TiTaFe2Ir2Al2 (P-4m2); r²SCAN; 11 component of the elastic stiffness tensor in Voigt notation 386 GPa; 12 component of the elastic stiffness tensor in Voigt notation 111 GPa; 13 component of the elastic stiffness tensor in Voigt notation 137 GPa; 33 component of the elastic stiffness tensor in Voigt notation 365 GPa; 44 component of the elastic stiffness tensor in Voigt notation 131 GPa; 66 component of the elastic stiffness tensor in Voigt notation 40.6 GPa
FePd3 (R-3m); r²SCAN; average QTAIM charge of Fe 0.58 e; average QTAIM charge of Pd -0.19 e
SrSe2 (Pnma); r²SCAN; r2SCAN band gap without spin-orbit coupling 0.68 eV
In5Al2Sb7 (Imm2), neutral vacant antimony site (site 2 of 4), 28-atom supercell, referenced to the pure elements; PBEsol; defect formation energy 2.7 eV